Simulation summary

formula, functional, remark, reciprocal of the frozen-ion interface capacitance per unit area [m²/F], EOT adder in the frozen-ion approximation [Å]
AlF3(01-12) deposited on cubic TaN(100), r2SCAN+rVV10, an idealized interface; this method failed its lab check, -0.2, -0.1